Simulation summary

At the r2SCAN+U level, F17 K5 O4 V10 (Cmmm) shows a ΔEf of -2.73 eV atom⁻¹.
According to DFT (PBEsol), Mg1 Pb3 S4 (Pm3̄m) has a ΔEf of -0.68 eV atom⁻¹.
At the DFT (r2SCAN) level, C1 Cs1 O4 Pb1 (P1) shows a ΔEf of -1.50 eV atom⁻¹.
At the DFT-LDA level, Ga1 O6 Sc3 (R32) (R32 order with 50% unlike pairs) shows a ΔEf of -3.48 eV atom⁻¹.
At the r2SCAN+U level, Ca2 Hf1 Mo1 O6 (P2₁/c) shows a ΔEf of -3.19 eV atom⁻¹.
According to vdW-DF-cx, Be1 Si2 Sr1 (Cmcm) has a ΔEf of -0.30 eV atom⁻¹.
At the HSEsol level, As1 Au1 Li2 (Cmcm) shows a ΔEf of -0.62 eV atom⁻¹.
At the r2SCAN+rVV10 level, ScHf3Si4 (Pm) shows a ΔEf of -0.87 eV atom⁻¹.